DFT results

Task: estimate the r²SCAN result for ordered HgGe₀.₅Si₀.₅P₂ (I4̄, tetragonal).
Answer: cell volume V (16 atoms) 348.2 Å³ and volume per atom 21.76 Å³

Task: estimate the GGA-PBE result for As₂NaSn₂ (C2/m, monoclinic).
Answer: cell volume V (Z = 2) 268.1 Å³

Q: What does PBE+D3(BJ) give for Mo2WSe3Te3 (Cm)?
A: The cell volume V is 393.1 Å³ and the number of atoms in the cell is 18.

Task: estimate the HSE result for Lu₂O₂S (P3̄m1, trigonal).
Answer: cell volume V 77.45 Å³, number of atoms in the cell 5 and volume per atom 15.49 Å³

Q: What does SevenNet-l3i5 (machine-learned potential) give for Ge₃Sn (P3̄m1, trigonal)?
A: The cell volume V is 213.3 Å³ and the number of formula units Z is 2.

Task: estimate the r²SCAN result for Y2Ni9Ga (Cmmm).
Answer: cell volume V (24 atoms) 324.0 Å³ and volume per atom 13.50 Å³

Task: estimate the GGA-PBEsol result for LiNaCl2 (I-42d).
Answer: cell volume V 386.7 Å³, number of formula units Z 4 and volume per atom 24.17 Å³

Q: What does SevenNet-l3i5 (machine-learned potential) give for MoN₂W (P3m1, trigonal)?
A: The cell volume V is 47.57 Å³ and the number of formula units Z is 1.

Task: estimate the GGA-PBEsol result for N₆OSb₄ (Pnnm, orthorhombic).
Answer: cell volume V (Z = 2) 469.9 Å³

Q: What does GGA-PBE give for Co₇Ge₆Ta₄ (Im3̄m, cubic)?
A: The cell volume V (Z = 2) is 461.7 Å³.

Task: estimate the r2SCAN+rVV10 result for Bi₁₄Br₁₆Pd (P1̄, triclinic).
Answer: cell volume V (Z = 1) 1068 Å³

Q: What does GGA-PBEsol give for MoN₂Ti (P312, trigonal)?
A: The cell volume V is 115.2 Å³ and the number of formula units Z is 3.

Task: estimate the GGA-PBEsol result for Br₆PdSr (R3̄m, rhombohedral).
Answer: cell volume V (hexagonal axes) 766.6 Å³, number of atoms in the cell 24 and volume per atom 31.94 Å³

Q: What does SevenNet-0 (machine-learned potential) give for CaFe₄LaPb₄ (P4/mmm, tetragonal)?
A: The cell volume V is 213.8 Å³ and the number of formula units Z is 1.

Q: What does GGA-PBEsol give for GaAl2P2Sb (Cm)?
A: The cell volume V (Z = 2) is 275.0 Å³ and the volume per atom is 22.92 Å³.

Task: estimate the SG4 result for Ba2Zn2GePb (Amm2).
Answer: cell volume V 351.5 Å³ and number of atoms in the cell 12

Task: estimate the GGA-PBEsol result for TaNbP2 (Pc).
Answer: cell volume V 124.0 Å³ and number of formula units Z 2

Task: estimate the LDA result for ordered CdS₀.₂₅Se₀.₅Te₀.₂₅ (Amm2, orthorhombic).
Answer: cell volume V (16 atoms) 450.4 Å³ and volume per atom 28.15 Å³

Q: What does OFR2 give for In₂Ti₃Zn (P4/mmm, tetragonal)?
A: The cell volume V is 104.3 Å³, the number of formula units Z is 1 and the volume per atom is 17.38 Å³.

Task: estimate the r2SCAN+rVV10 result for CsHgLiS₂ (I4̄m2, tetragonal).
Answer: cell volume V (Z = 2) 252.6 Å³

Q: What does GGA-PBEsol give for PdAl2 (Fm-3m)?
A: The cell volume V is 204.2 Å³ and the number of formula units Z is 4.

Q: What does GGA-PBEsol give for C₄Si₃Ti (P3m1, trigonal)?
A: The cell volume V (8 atoms) is 87.74 Å³ and the volume per atom is 10.97 Å³.

Task: estimate the r²SCAN result for AsCa₃N (Cmcm, orthorhombic).
Answer: cell volume V (Z = 4) 435.2 Å³

Task: estimate the r2SCAN-L result for ordered Zr₀.₅Ti₀.₅MoSi (P4mm, tetragonal).
Answer: cell volume V (6 atoms) 98.27 Å³